Calculations on AgZnRhF6 (P-31c) (at 300 K) with r2SCAN meta-GGA yield a phonon frequency at which cumulative κ<sub>lat</sub> reaches 50% of the total of 44 cm^-1 and a phonon frequency at which cumulative κ<sub>lat</sub> reaches 90% of the total of 151 cm^-1.
Calculations on Ag<sub>2</sub>SnSiTe<sub>4</sub> (Fmm2) with r²SCAN + SOC (remark: The undoped crystal's own electrons and holes change the coefficient by 10 μV/K or more up to 10¹⁸ per cm³ at 600 K and up to 10¹⁹ at 900 K, and the second set's often at heavier doping and lower temperature too. Those values, of which some even have their sign reversed, hang on the gap, and on giving electrons and holes the same relaxation time. r2SCAN usually makes a gap too narrow. HSE06 gives these bands a gap of 0.70 eV) yield a ratio of a-axis electrical conductivity to relaxation time at 300 K without doping of 0.00060 ×10¹⁸ per Ω m s, a ratio of a-axis electrical conductivity to relaxation time at 600 K without doping of 0.11 ×10¹⁸ per Ω m s, a ratio of a-axis electrical conductivity to relaxation time at 900 K without doping of 0.84 ×10¹⁸ per Ω m s, a relaxation-time-normalized electrical conductivity of the undoped crystal parallel to the b axis at 300 K of 0.00029 ×10¹⁸ per Ω m s, a relaxation-time-normalized electrical conductivity of the undoped crystal parallel to the b axis at 600 K of 0.062 ×10¹⁸ per Ω m s and a relaxation-time-normalized electrical conductivity of the undoped crystal parallel to the b axis at 900 K of 0.53 ×10¹⁸ per Ω m s.
With r²SCAN+rVV10, we obtain for C<sub>10</sub>H<sub>8</sub>Ag<sub>3</sub>ClN<sub>2</sub>O<sub>4</sub>S<sub>2</sub> (C2/c) a conduction-band effective mass of 3.70 m_e.
With r2SCAN meta-GGA, we obtain for the zirconium sulfide ZrS (P6<sub>3</sub>/mmc) a V<sub>zz</sub> at the Zr nucleus of -1.67 ×10²¹ V/m², an asymmetry parameter of the electric field gradient at Zr of 0.00, a magnitude of C<sub>Q</sub>(Zr) of 7.11 MHz, a highest Zr NQR frequency of 2.13 MHz, a V<sub>zz</sub> at the S nucleus of 3.16 ×10²¹ V/m² and an asymmetry parameter of the electric field gradient at S of 0.00.
Calculations on the point defect Dy<sub>Hg</sub> in mercury zinc telluride Hg<sub>2</sub>ZnTe<sub>3</sub> (Cc) (site 4a at 0 0.08 0, in the growth that favours it most) with r²SCAN+rVV10 with HSE06 band edges yield an energy of formation for net charge +1 with the electron chemical potential at the VBM of 0.87 eV and an energy of formation for net charge 0 with the electron chemical potential at the VBM of 1.53 eV.
With r2SCAN meta-GGA, we obtain for intermetallic TaNb<sub>2</sub>Mo<sub>2</sub> (Cmcm) a formation energy from the elements of -0.13 eV atom⁻¹.
Calculations on intermetallic Mg<sub>2</sub>CuGa<sub>8</sub> (P4/mmm) with r2SCAN meta-GGA yield a V<sub>zz</sub> at the Mg nucleus of 0.27 ×10²¹ V/m², an asymmetry parameter of the electric field gradient at Mg of 0.00, a magnitude of C<sub>Q</sub>(Mg) of 1.30 MHz, a highest Mg NQR frequency of 0.390 MHz, a V<sub>zz</sub> at the Cu nucleus of 0.55 ×10²¹ V/m² and an asymmetry parameter of the electric field gradient at Cu of 0.00.
With r2SCAN meta-GGA, we obtain for intermetallic Ti<sub>6</sub>CuGa<sub>5</sub> (Cmmm) an average net Bader charge per Ti atom of 0.99 e, an average net Bader charge per Cu atom of -0.97 e and an average net Bader charge per Ga atom of -1.00 e.
Calculations on the silver scandium iodide AgScI<sub>4</sub> (P2/m) with r²SCAN+rVV10 yield an energy above the ground-state hull of 30 meV per atom, an energy of cohesion of 3.22 eV atom⁻¹, a D<sub>calc</sub> of 5.23 g/cc and a ΔH<sub>f</sub> (incl. SOC) of -1.001 eV atom⁻¹.
Calculations on the titanium tin nitride Ti<sub>5</sub>Sn<sub>2</sub>N<sub>3</sub> (R-3m) with r2SCAN meta-GGA yield a plasma frequency ω<sub>p</sub> of 4.14 eV, a root mean square (RMS) electron velocity on the Fermi surface of 3.55 ×10⁵ m/s, a λ × ρ<sub>0</sub> of 11.7 ×10⁻¹⁶ Ω m², a minimum plasma frequency of 3.01 eV, a largest principal plasma frequency of 4.60 eV and a resistivity scaling figure of merit ρλ for the best axis of 9.64 ×10⁻¹⁶ Ω m².
With r2SCAN meta-GGA, we obtain for intermetallic NiPt<sub>2</sub> (C2/m) a mean Bader basin volume V<sub>Bader</sub> of Ni of 10.0 Å³ and a mean Bader basin volume V<sub>Bader</sub> of Pt of 16.0 Å³.
Calculations on BaB<sub>2</sub>GeO<sub>6</sub> (R-3) (-1.5% uniaxial strain along [0001]) with HSE06 hybrid DFT yield a calculated VBM–CBM gap of 6.07 eV.